Calculated properties

With r2SCAN+rVV10, with faces that a learned potential relaxed and DFT didn't, we obtain for Ni(C2H3N)2Br2·4H2O in P21/c a 5 nm particle formation energy from slabs optimized with a machine learning potential rather than DFT of -0.554 eV atom⁻¹.